First-principles data

| formula | space group | system | functional | energy gap from paramagnetic DMFT [eV] | largest long-time local moment (z component, paramagnetic DMFT) [Bohr magnetons] | largest DMFT instantaneous on-site magnetic moment (z component) [Bohr magnetons] |
|---|---|---|---|---|---|---|
| Ni<sub>2</sub>Co<sub>2</sub>FeTh | Cmmm, No. 65 | double counting: fixed, kelvin: 600 | PBEsol+DMFT at 600 K with a fixed double counting, paramagnetic | 0.0 | 2.0 | 2.45 |